| Formula | Symmetry | Theory | Cell volume V [Å³] | Number of formula units Z |
|---|---|---|---|---|
| Li1 Pt1 Sn1 Zn1 | F4̄3m, cubic | PBEsol | 250.2 | 4 |